Simulation summary

crystal, symmetry, system, functional, avg. surface energy γs [J/m^2], isotropic part of the mean tensile surface stress [N/m]
monoclinic CoSi3P3(100) surface, P21, "terminated by half a plane of Si over 2 P, Si and Si and, on the other side, terminated by half a plane of Si over P", r²SCAN, 1.48, 0.7